r2SCAN meta-GGA run on Ba2AcNpN4 (P2/m) finished: distance to the convex hull = 91 meV atom⁻¹, cohesive energy per atom = 5.00 eV atom⁻¹, D(EF) = 0.21 per eV per atom, Sommerfeld parameter γ from the bare DOS at EF = 3.92 mJ/(mol K²), ρ = 8.45 g/cc, DFT+SOC formation energy = -1.130 eV atom⁻¹